{"compound": "CuN₂Zr", "space_group": "P3m1", "method": "vdW-DF3-opt1", "formation energy [eV per atom]": -0.74}
{"compound": "YFe4Al", "space_group": "F-43m", "method": "r²SCAN", "formation energy [eV per atom]": -0.02}
{"compound": "TiCu3Si3", "space_group": "Pmn21", "method": "r²SCAN", "formation energy [eV per atom]": -0.05}
{"compound": "Cl₆NaPuTl₂", "space_group": "P2₁/c", "method": "r²SCAN+rVV10", "formation energy [eV per atom]": -1.92}
{"compound": "CeO₁₀Th₄", "space_group": "R-3m", "method": "r²SCAN", "formation energy [eV per atom]": -4.09}
{"compound": "GeSi₃Te₄Ti₂Zr₂", "space_group": "Pm", "method": "r²SCAN", "remark": "doubtful: it includes the strain energy of another functional's geometry", "formation energy [eV per atom]": -0.74}
{"compound": "dibismuth trimolybdenum dodecaoxide", "space_group": "P2₁/c", "method": "HSE", "formation energy [eV per atom]": -1.72}
{"compound": "YPd4Sn3", "space_group": "Pm", "method": "r²SCAN", "formation energy [eV per atom]": -0.66}
{"compound": "HfN₆Nb₃Ti₂", "space_group": "P3m1", "method": "r²SCAN+SOC", "formation energy [eV per atom]": -1.56}
{"compound": "Pt₄S₃Se₇Ti", "space_group": "Cm", "method": "MS-B86bl", "remark": "doubtful: it includes the strain energy of another functional's geometry", "formation energy [eV per atom]": -0.46}
{"compound": "AsIn₃P₂", "space_group": "Pmn2₁", "method": "LDA", "remark": "doubtful: it includes the strain energy of another functional's geometry", "formation energy [eV per atom]": -0.21}
{"compound": "SrPtZn4", "space_group": "P-6m2", "method": "r²SCAN", "formation energy [eV per atom]": -0.44}
{"compound": "Cs₂Hg₆S₇", "space_group": "P4₂nm", "method": "optB88-vdW", "formation energy [eV per atom]": -0.46}
{"compound": "AlNi₂", "space_group": "Cmc2₁", "method": "GGA-PBEsol", "formation energy [eV per atom]": -0.34}
{"compound": "Sb₂ScZr", "space_group": "Pmma", "method": "r²SCAN+rVV10", "formation energy [eV per atom]": -0.97}
{"compound": "CeAgPa2O8", "space_group": "F222", "method": "r²SCAN", "formation energy [eV per atom]": -3.18}
{"compound": "BaSc₂Sn₃", "space_group": "P-3m1", "method": "r²SCAN", "formation energy [eV per atom]": -0.61}
{"compound": "Dy₂PrTe₆Tl₃", "space_group": "C2/m", "method": "r²SCAN+rVV10", "formation energy [eV per atom]": -1.24}
{"compound": "PdGaSn", "space_group": "F-43m", "method": "GGA-PBEsol", "formation energy [eV per atom]": -0.44}
{"compound": "As₃Be₂PSn₂", "space_group": "C2", "method": "r²SCAN", "formation energy [eV per atom]": -0.26}
{"compound": "Mg₅Sn₆", "space_group": "Immm", "method": "r²SCAN", "formation energy [eV per atom]": -0.03}
{"compound": "CN₂NbTi₂", "space_group": "Amm2", "method": "optB86b-vdW", "remark": "doubtful: it includes the strain energy of another functional's geometry", "formation energy [eV per atom]": -1.06}
{"compound": "Al₄MnNi₂", "space_group": "R-3m", "method": "PET-OMat-S (machine-learned potential)", "formation energy [eV per atom]": -0.50}
{"compound": "Ga₃Ge₂O₁₄Sr₃Ta", "space_group": "P321", "method": "MACE-MPA-0 (machine-learned potential)", "formation energy [eV per atom]": -2.53}
{"compound": "CuMn₂Si", "space_group": "F-43m", "method": "SevenNet-l3i5 (machine-learned potential)", "formation energy [eV per atom]": -0.06}
{"compound": "AsScY", "space_group": "P4/nmm", "method": "OFR2", "remark": "doubtful: it includes the strain energy of another functional's geometry", "formation energy [eV per atom]": -1.13}
{"compound": "F₂SeW", "space_group": "P3", "method": "r²SCAN+U+rVV10", "formation energy [eV per atom]": -1.72}
{"compound": "CsNaLi2Se2", "space_group": "P4mm", "method": "GGA-PBEsol", "formation energy [eV per atom]": -1.16}
{"compound": "tristrontium aluminate", "space_group": "I4/mmm", "method": "r²SCAN+rVV10", "formation energy [eV per atom]": -3.24, "experiment": "Sr3Al2O6 (Pa-3): formation enthalpy -3544.7 kJ/mol (298 K)"}
{"compound": "CCoFe₂La", "space_group": "P4/mmm", "method": "SevenNet-l3i5 (machine-learned potential)", "formation energy [eV per atom]": 0.01}
{"compound": "B₆Os₇U₄", "space_group": "Im-3m", "method": "r²SCAN", "formation energy [eV per atom]": -0.23}
{"compound": "AgCr₄MnS₈", "space_group": "F-43m", "method": "r²SCAN", "formation energy [eV per atom]": -0.95}